First-principles data

## CaPdPtAl2 (P4/nmm, no. 129)
r²SCAN results
zz component of the Ca electric-field-gradient tensor in its principal axis system: 1.24 ×10²¹ V/m²
EFG asymmetry parameter η at the Ca site: 0.00
Ca quadrupolar coupling magnitude: 1.23 MHz
highest NQR transition frequency for Ca: 0.263 MHz
zz component of the Pd electric-field-gradient tensor in its principal axis system: 7.64 ×10²¹ V/m²
EFG asymmetry parameter η at the Pd site: 0.00

## Ta3VIr4 (P2/m)
r²SCAN results
zz component of the V electric-field-gradient tensor in its principal axis system: -4.04 ×10²¹ V/m²
EFG asymmetry parameter η at the V site: 0.05
V quadrupolar coupling magnitude: 5.08 MHz
highest NQR transition frequency for V: 1.09 MHz